When SnLi2TeO6 in Pnn2 is calculated with r2SCAN, the specific heat cv at 298 K is 0.512 kJ/(kg K).
We ran r2SCAN+U on NH4VP2O7 in P21/c and found that its Js is 0.15 T.